Simulation summary

formula, symmetry, system, method, remark, result
BaMn₁₅S₁₆, Cm, -, r2SCAN meta-GGA, -, formation enthalpy -1.17 eV/atom
TaCoB, P2₁/m, -, r2SCAN meta-GGA, -, shortest Co–B distance 2.09 angstrom; shortest Ta–B distance 2.39 angstrom
GaZr₂(PO₄)₃, R3̄c, electron transport, r²SCAN with spin–orbit coupling, "The electrons are so heavy that they may hop rather than move in bands, which the calculation assumes", Seebeck coefficient S at T = 900 K and doping concentration 1e+18 cm⁻³ -840 μV K⁻¹; Seebeck coefficient S at T = 900 K and doping concentration 1e+19 cm⁻³ -642 μV K⁻¹; Seebeck coefficient S at T = 900 K and doping concentration 1e+20 cm⁻³ -444 μV K⁻¹; Seebeck coefficient S at T = 900 K and doping concentration 1e+21 cm⁻³ -247 μV K⁻¹
Ca₃GaAsO₃, P6₃/mmc, -, DFT (PBEsol), -, m_h* (harmonic average over directions) 0.529 m₀
Sr₃YAl₈, R3m, -, r2SCAN meta-GGA, -, imaginary part of the interband dielectric function at 0.5 eV 95; imaginary part of the interband dielectric function at 0.75 eV 46; imaginary part of the interband dielectric function at 1 eV 27; imaginary part of the interband dielectric function at 1.25 eV 21; imaginary part of the interband dielectric function at 1.5 eV 24; imaginary part of the interband dielectric function at 2 eV 19
Nb₁₁W, Immm, -, r2SCAN meta-GGA, -, "ħω_p 6.38 eV; rms Fermi velocity ⟨v_F²⟩^(1/2) 4.69 ×10⁵ m/s; resistivity–mean free path product (ρλ) 6.20 ×10⁻¹⁶ Ω m²; ħω_p,min 6.18 eV; maximum plasma frequency 6.56 eV; figure of merit ρλ along the optimal transport axis 6.03 ×10⁻¹⁶ Ω m²"
Eu₂Zn₂As₃, C2/m, -, r2SCAN meta-GGA, -, imaginary part of the interband dielectric function at 0.5 eV 18; imaginary part of the interband dielectric function at 0.75 eV 8.5; imaginary part of the interband dielectric function at 1 eV 7.6; imaginary part of the interband dielectric function at 1.25 eV 5.5; imaginary part of the interband dielectric function at 1.5 eV 6.2; imaginary part of the interband dielectric function at 2 eV 6.2
CrPaZrO₆, P3̄1c, -, r²SCAN+U shifted to the HSE06 gap, -, n(E ⊥ c) at 589 nm 2.31; refractive index along the c axis at 589 nm 2.10
CeNiAl, P6̄2m, -, DFT (PBEsol), "doubtful: the average over energy may be far from the value at the Fermi level itself, and can even change the other way", density of electronic states g(E) within roughly 0.2 eV on either side of the Fermi level 1.183 states/eV per atom
Cs₃AgO, Pm3̄m, (100) slab, r2SCAN meta-GGA, -, surface ionisation energy 1.38 eV
Y₂MoC₂, P4₂/mnm, -, r2SCAN meta-GGA, -, wavelength at the reflectance minimum 510 nm; reflectivity at the dip 37 %
Cu₃TeS₃Cl, R3m, calculated at 300 K, r2SCAN meta-GGA, -, "lattice thermal conductivity κ_L in the a direction 1.6 W/mK; κ_L,b 1.6 W/mK; LTC along the c-axis 1.1 W/mK"
Ca4GeN4, P21/c, "interstitial N, in the growth that favours it most", r²SCAN with HSE06 band edges, -, formation energy in the +3 charge state with the Fermi level at the valence band maximum 0.02 eV; formation energy in the +2 charge state with the Fermi level at the valence band maximum 0.00 eV; formation energy in the +1 charge state with the Fermi level at the valence band maximum 0.44 eV; formation energy in the 0 charge state with the Fermi level at the valence band maximum 1.72 eV; formation energy in the -1 charge state with the Fermi level at the valence band maximum 3.40 eV; formation energy in the -2 charge state with the Fermi level at the valence band maximum 6.37 eV
GaSe2, P21/c, -, r²SCAN+rVV10, -, ρ_calc 4.59 g/cm3; energy above the convex hull of competing phases 117 meV atom⁻¹; cohesive energy 3.27 eV/atom
CaMgIn2, P4/mmm, -, r2SCAN meta-GGA, -, magnitude of the Mg quadrupole coupling constant 0.698 MHz; max. NQR freq. (Mg) 0.209 MHz; EFG tensor eigenvalue V_zz for In -4.47 ×10²¹ V/m²; In quadrupolar asymmetry parameter η_Q 0.00; magnitude of the In quadrupole coupling constant 83.5 MHz; max. NQR freq. (In) 13.9 MHz
Y₆Ag₅Sn, Immm, -, r2SCAN meta-GGA, -, EFG tensor eigenvalue V_zz for Sn 2.09 ×10²¹ V/m²; Sn quadrupolar asymmetry parameter η_Q 0.02